Computed values

* ScCu2Al (space group #225): DFT-r2SCAN crystal density 5.66 g cm⁻³, formation energy with respect to competing phases -17 meV per atom, cohesive energy 4.29 eV per atom, total DOS at the Fermi energy 0.37 per eV per atom
* TiSiOF6 (space group P1): r2SCAN+rVV10 crystal density 3.00 g cm⁻³, formation energy with respect to competing phases 15 meV per atom, cohesive energy 5.47 eV per atom
* MgHgSi2As4 (space group #82): r2SCAN+rVV10 crystal density 5.15 g cm⁻³, formation energy with respect to competing phases 18 meV per atom, cohesive energy 3.28 eV per atom
* Zn2GeO3 (space group #129): DFT-r2SCAN crystal density 5.66 g cm⁻³, formation energy with respect to competing phases 304 meV per atom, cohesive energy 3.82 eV per atom
* V2SnC MAX phase: DFT-PBEsol crystal density 7.33 g cm⁻³, formation energy with respect to competing phases -6 meV per atom, total DOS at the Fermi energy 0.74 per eV per atom
* Cu3InO6 (space group #2): DFT-r2SCAN crystal density 5.22 g cm⁻³, cohesive energy 4.00 eV per atom
* Rh2ZnSi (space group #225): DFT-r2SCAN crystal density 9.71 g cm⁻³, formation energy with respect to competing phases 38 meV per atom, cohesive energy 4.95 eV per atom, total DOS at the Fermi energy 0.32 per eV per atom
* Sc2WN4 (space group #74): DFT-r2SCAN crystal density 6.31 g cm⁻³, cohesive energy 6.46 eV per atom
* PdZrTe2 (space group #166): DFT-r2SCAN crystal density 7.60 g cm⁻³, formation energy with respect to competing phases 381 meV per atom, cohesive energy 4.11 eV per atom, total DOS at the Fermi energy 0.43 per eV per atom
* Ag8In8Te15Se (space group C2): HSEsol crystal density 6.04 g cm⁻³, formation energy with respect to competing phases 2 meV per atom
* Ta₂O₅-HfO₂-ZrO₂ glass (molar ratio 27.4:40.8:31.8): r2SCAN+rVV10 (remark: a learned potential made the glass) mass per unit volume 7.798 g cm⁻³, tensile modulus 121.041 GPa, average cation coordination 6.217, mean bond length ⟨d⟩ 2.059 Å, formation energy -3.383 eV per atom
* SnxIr1−xO2 (x = 0.5) (space group #136), randomly mixed alloy: DFT-r2SCAN crystal density 9.12 g cm⁻³